{"compound": "ThNa2Te3", "space_group": "C2/m", "method": "r2SCAN+rVV10", "electron occupation of the 6d subshell per thorium atom": 2.4, "electron occupation of the 5f subshell per thorium atom": 0.6, "barycentre of the filled part of the Th 5f band referenced to the valence band edge Ev [eV]": -0.67, "electron occupation of the 5s subshell per tellurium atom": 1.7, "barycentre of the filled part of the Te 5s band referenced to the valence band edge Ev [eV]": -9.68, "electron occupation of the 5p subshell per tellurium atom": 4.7}
{"compound": "CdLa2O2S2", "space_group": "P4_2/nmc", "method": "r²SCAN", "electron occupation of the 2p subshell per oxygen atom": 4.7, "barycentre of the filled part of the O 2p band referenced to the valence band edge Ev [eV]": -2.28, "electron occupation of the 3p subshell per sulfur atom": 5.0, "barycentre of the filled part of the S 3p band referenced to the valence band edge Ev [eV]": -1.51}